First-principles data

Pa2AgAl3 (P63/mmc); DFT-r2SCAN; electron occupation of the 3p subshell per aluminum atom: 2.0; occupied Al 3p band centre relative to E$_F$: -3.05 eV
rhombohedral La$_6$CoRh$_2$Pt (R3); DFT-r2SCAN; electric field gradient (EFG) V$_{zz}$ at cobalt nuclei: -1.58 ×10²¹ V/m²; η$_Q$(Co): 0.00; Co quadrupolar coupling constant C$_Q$ (absolute value): 16.0 MHz; frequency of the uppermost Co NQR line: 3.44 MHz